When Rb4PtO4 (I4/m) is calculated with r²SCAN, the cell volume V (18 atoms) is 372.4 Å³.
We ran r²SCAN on SrCaSn(PO₄)₂ (P2₁/m) and found that its cell volume V is 375.4 Å³ and its number of formula units Z is 2.
When Cu₅Co₃ (P6̄m2) is calculated with GGA-PBE, the cell volume V is 100.9 Å³ and the number of atoms in the cell is 8.
We ran HSE on BaTa₂O₆ (Fm3̄m) and found that its cell volume V is 504.4 Å³, its number of atoms in the cell is 36 and its volume per atom is 14.01 Å³.
When NiCo₂Si₂ (Pmma) is calculated with r²SCAN, the cell volume V (Z = 2) is 112.8 Å³.
We ran r²SCAN on Cs₂BaPb₄ (Cmcm) and found that its cell volume V (Z = 4) is 1308 Å³.
We ran GGA-PBEsol on SrLa₂Se₃ (P3̄m1) and found that its cell volume V is 167.9 Å³ and its number of formula units Z is 1.
When SnTeSe (Cm) is calculated with MACE-MPA-0 (machine-learned potential), the cell volume V is 745.4 Å³ and the number of atoms in the cell is 24.
We ran r2SCAN+rVV10 on SrY₂Te₄ (Pnma) and found that its cell volume V (Z = 4) is 955.1 Å³.
When U₂Co₂₁B₆ (Fm3̄m) is calculated with r²SCAN, the cell volume V (Z = 4) is 1176 Å³ and the volume per atom is 10.14 Å³.
We ran GFN1-xTB (tight binding) on WMo₂ReS₈ (Pmm2) (remark: doubtful: it relaxed to a cell whose proportions differ from the given one's by over 8%) and found that its cell volume V is 209.3 Å³ and its number of atoms in the cell is 12.
When ZrNbSe (P4/nmm) is calculated with r²SCAN, the cell volume V is 124.6 Å³ and the number of formula units Z is 2.
We ran r²SCAN on ScLaSi₂ (Amm2) and found that its cell volume V is 179.3 Å³ and its number of formula units Z is 2.
We ran r2SCAN+rVV10 on BiAsO4 (C2/c) and found that its cell volume V is 268.8 Å³ and its number of atoms in the cell is 24.
We ran r2SCAN+rVV10 on AlGeBi (P2/m) and found that its cell volume V is 1256 Å³ and its number of atoms in the cell is 48.
We ran SCAN0 on InB₂N₃ (P3m1) and found that its cell volume V (12 atoms) is 103.2 Å³.